First-principles data

We ran SevenNet-0 (machine-learned potential) on SrCo2Ge2 (I4/mmm) and found that its unit cell volume (Z = 2) is 180.1 Å³ and its volume per atom is 18.01 Å³.
We ran r²SCAN+U on Nb6Ti2O11 (#12) and found that its unit-cell volume (38 atoms) is 470.8 Å³ and its volume per atom is 12.39 Å³.
When MgNaGe (#129) is calculated with PBE, the unit cell volume (Z = 2) is 145.0 Å³.
When TiPd3Au4 (Immm) is calculated with r²SCAN, the conventional cell volume (Z = 2) is 259.0 Å³.
When BiLiCl4 (#14) is calculated with r²SCAN+rVV10, the unit cell volume is 302.5 Å³ and the number of formula units Z is 2.
We ran r²SCAN on K2HgTe4 (I-42d) and found that its unit-cell volume is 1110 Å³ and its number of formula units Z is 4.
When Mn4SrSb12 (#204) is calculated with r²SCAN, the cell volume is 893.5 Å³ and the number of atoms in the cell is 34.
When SnAg3 (#139) is calculated with CHGNet 0.3.0 (machine-learned potential), the unit-cell volume is 155.9 Å³, the number of atoms in the cell is 8 and the volume per atom is 19.49 Å³.